DFT results

BN₂Sc [No. 39] by rev-vdW-DF2 => density of states N(E) averaged over approximately EF ± 0.2 eV 0.050 states/eV per atom
Fe₃Ir [No. 123] by WC => density of states N(E) averaged over approximately EF ± 0.2 eV 0.806 states/eV per atom, mean Fermi speed 3.048 10⁵ m/s, spin polarization near EF 3.77 %, maximum site-projected spin moment 2.667 μ_B
IrLaO₆Sb [No. 149] by SCAN => density of states N(E) averaged over approximately EF ± 0.2 eV 0.526 states/eV per atom, spin polarization near EF -96.44 %, maximum site-projected spin moment 0.649 μ_B
Bi₃Sr₂ [No. 52], (001) slab, film 6.6 angstroms in thickness by r²SCAN+rVV10 => density of states N(E) averaged over approximately EF ± 0.2 eV 0.586 states/eV per atom
SnTe₄Zr [No. 74], (110) slab, film 5.6 angstroms in thickness by r²SCAN+SOC (remark: doubtful) => density of states N(E) averaged over approximately EF ± 0.2 eV 0.317 states/eV per atom
AgIr₂Y₂ [No. 71] by PBEsol => density of states N(E) averaged over approximately EF ± 0.2 eV 0.524 states/eV per atom, Hill-averaged shear modulus GH 38.09 GPa, Young's modulus (Voigt–Reuss–Hill average) 104.0 GPa, free-carrier plasma energy averaged over all directions 4.061 eV, ρ0λ averaged over transport directions 15.71 10⁻¹⁶ Ω m², Poisson's ratio νH in the Hill approximation 0.366
In₂Ir₂MgY [No. 164] by HSE06 => density of states N(E) averaged over approximately EF ± 0.2 eV 0.316 states/eV per atom, Hill-averaged shear modulus GH 27.90 GPa, Young's modulus (Voigt–Reuss–Hill average) 76.82 GPa, c11 191.0 GPa, c12 154.6 GPa, c13 64.97 GPa
CoPt, thin (101̄0)-oriented layer, around 9 Å in thickness by HSE03 => density of states N(E) averaged over approximately EF ± 0.2 eV 0.412 states/eV per atom, spin polarization near EF -22.93 %, maximum site-projected spin moment 2.256 μ_B
Ga₄N₂PSb [No. 115] by LDA => density of states N(E) averaged over approximately EF ± 0.2 eV 0.248 states/eV per atom
Cu₃NiPdSc [No. 160], biaxially strained by +1.5% in the (0001) plane, cell otherwise fixed by LDA => density of states N(E) averaged over approximately EF ± 0.2 eV 0.443 states/eV per atom
Pd₃Sc₂Y [No. 123], (101) slab, film 9.4 angstroms in thickness by optB88-vdW => density of states N(E) averaged over approximately EF ± 0.2 eV 0.692 states/eV per atom
CuIn₂SnSr [No. 107] by PBEsol => density of states N(E) averaged over approximately EF ± 0.2 eV 0.265 states/eV per atom, Hill-averaged shear modulus GH 27.62 GPa, Young's modulus (Voigt–Reuss–Hill average) 70.85 GPa, c11 78.96 GPa, c12 38.42 GPa, c13 40.41 GPa
Co₂LiSi [No. 225], fixed Co₂FeSi cell by PBEsol => density of states N(E) averaged over approximately EF ± 0.2 eV 0.676 states/eV per atom, mean Fermi speed 3.432 10⁵ m/s, Hill-averaged shear modulus GH 100.2 GPa, Young's modulus (Voigt–Reuss–Hill average) 240.0 GPa, c11 248.4 GPa, c12 73.87 GPa
Ga₇Ti [No. 225], +1% equibiaxial strain in (001) by LDA => density of states N(E) averaged over approximately EF ± 0.2 eV 0.547 states/eV per atom
SrNiAl2 [R-3m], (11-20) surface, 12.5 Å film by HSE06 => density of states N(E) averaged over approximately EF ± 0.2 eV 0.497 states/eV per atom
MnP-type palladium monosilicide [No. 62], -3.6% equibiaxial strain in (100) by r²SCAN-L => density of states N(E) averaged over approximately EF ± 0.2 eV 0.270 states/eV per atom, E_strain 26.82 meV atom⁻¹, mean in-plane stress (negative in compression) -8.151 GPa
HfPtZn₄ [No. 191] by MS2 => density of states N(E) averaged over approximately EF ± 0.2 eV 0.264 states/eV per atom
CrPTi [No. 189] by TM => density of states N(E) averaged over approximately EF ± 0.2 eV 0.548 states/eV per atom
Sc3BiTe2 [Immm] by optB86b-vdW => density of states N(E) averaged over approximately EF ± 0.2 eV 0.676 states/eV per atom
GaRu₂Sc₃ [No. 123] by optPBE-vdW => density of states N(E) averaged over approximately EF ± 0.2 eV 0.516 states/eV per atom
Y2HfN3 [P-3m1] by r2SCAN => density of states N(E) averaged over approximately EF ± 0.2 eV 0.177 states/eV per atom
Au₂PSe [No. 166] by PBEsol => density of states N(E) averaged over approximately EF ± 0.2 eV 0.466 states/eV per atom, mean Fermi speed 8.104 10⁵ m/s
Al₄CoCuTi₂ [No. 166], biaxially strained by +1% in the (112̄0) plane, cell otherwise fixed by PBEsol => density of states N(E) averaged over approximately EF ± 0.2 eV 0.850 states/eV per atom, E_strain 2.301 meV atom⁻¹, mean in-plane stress (negative in compression) 2.662 GPa
Ag₅AlLa₆, thin (010)-oriented layer, thickness ≈ 8 Å, indexed as {110} in the underlying cubic cell, Zn substituted for the outermost Ag by r2SCAN (remark: doubtful) => density of states N(E) averaged over approximately EF ± 0.2 eV 0.930 states/eV per atom
AgRuTi₄ [No. 123] by HSE03 => density of states N(E) averaged over approximately EF ± 0.2 eV 0.441 states/eV per atom
W3Mo2Ni [Amm2], (010) surface, 8.1 Å film by HSE06 => density of states N(E) averaged over approximately EF ± 0.2 eV 0.566 states/eV per atom
BiTe (bismuth monotelluride) [No. 225] by LDA => density of states N(E) averaged over approximately EF ± 0.2 eV 0.767 states/eV per atom, mean Fermi speed 12.14 10⁵ m/s
Ir3Pd2 [I4/mmm] by MS-B86bl => density of states N(E) averaged over approximately EF ± 0.2 eV 1.344 states/eV per atom
Nb₂Pd [No. 129] by r2SCAN => density of states N(E) averaged over approximately EF ± 0.2 eV 0.791 states/eV per atom
ordered LaP₀.₈Sb₀.₂ [No. 12] by MS1 => density of states N(E) averaged over approximately EF ± 0.2 eV 0.108 states/eV per atom
Al₂Y₃Zn [No. 123] by AM05 => density of states N(E) averaged over approximately EF ± 0.2 eV 0.533 states/eV per atom
Hf₃OP [No. 63] by PBEsol => density of states N(E) averaged over approximately EF ± 0.2 eV 0.535 states/eV per atom, Hill-averaged shear modulus GH 86.39 GPa, Young's modulus (Voigt–Reuss–Hill average) 224.1 GPa, Poisson's ratio νH in the Hill approximation 0.297, polycrystalline P-wave velocity 4.824 km s⁻¹, speed of sound (shear waves, polycrystal) 2.593 km s⁻¹